1. cubic In3 W1 (space group Fm-3m, cubic): PET-MAD-S 1.6 (machine-learned potential) cell volume V (16 atoms) 331.4 Å³
2. cubic SrRuO3 (space group Pm-3m, cubic): DFT-PBE unit-cell volume (5 atoms) 62.42 Å³
3. scheelite-type LuPO4: DFT-r2SCAN unit cell volume 249.6 Å³, number of atoms in the cell 24
4. monoclinic Hf1 Te3 (space group P21/m, monoclinic): vdW-DF3-opt2 unit cell volume 228.5 Å³, number of formula units Z 2
5. tetragonal At3 Ba4 H4 I1 (space group I4mm, tetragonal): PET-MAD-S 1.6 (machine-learned potential) unit cell volume 747.8 Å³, number of atoms in the cell 24, volume per atom 31.16 Å³
6. hexagonal Ga1 In1 S2 (space group P63mc, hexagonal): DFT (LDA) unit-cell volume 182.4 Å³, number of formula units Z 2
7. tetragonal Cs1 F2 I1 Pb1 (space group P4/mmm, tetragonal): SevenNet-l3i5 (machine-learned potential) volume of the conventional unit cell (Z = 1) 165.2 Å³
8. tetragonal Hf1 O6 Sn1 Ti1 (space group P42nm, tetragonal): DFT-r2SCAN cell volume V 210.4 Å³, number of atoms in the cell 18
9. rhombohedral S1 Sc3 (space group R-3c, rhombohedral): SevenNet-l3i5 (machine-learned potential) conventional cell volume (hexagonal axes, 24 atoms) 545.4 Å³
10. Ba2(CN2)I2 (space group C2/m): DFT-HSE06 cell volume 427.6 Å³, number of atoms in the cell 14
11. trigonal S1 Zn1 (space group P3m1, trigonal): Stillinger-Weber (force field) unit cell volume (20 atoms) 395.0 Å³, volume per atom 19.75 Å³
12. Ca(OH)2 (space group P-3m1): PET-OMat (a learned potential that was trained on PBE), at its own relaxed structure and not DFT's volume of the conventional unit cell 56.05 Å³, number of formula units Z 1
13. monoclinic In1 N2 Sc1 (space group C2/m, monoclinic): AM05 volume of the unit cell 192.4 Å³, number of formula units Z 4, volume per atom 12.03 Å³
14. orthorhombic Ba2 Si1 (space group Pnma, orthorhombic): DFT-PBEsol volume of the conventional unit cell (Z = 4) 442.9 Å³
15. trigonal O6 Sc1 Y3 (space group P3m1, trigonal): DFT-PBEsol unit cell volume (Z = 1) 126.6 Å³, volume per atom 12.66 Å³
16. hexagonal GaN: PET-OMat-S+D3(BJ) (machine-learned potential) unit cell volume (4 atoms) 46.06 Å³